First-principles data

compound	symmetry	theory	ΔE_hull [meV/atom]	cohesive energy (E_coh) [eV atom⁻¹]	total density of states (TDOS) at EF [per eV per atom]	γ_bare [mJ/(mol K²)]	ρ [g/cm3]	formation energy with SOC [eV atom⁻¹]
GaMnRuTa	No. 216	r²SCAN	110	5.41	0.49	4.64	11.56	-0.330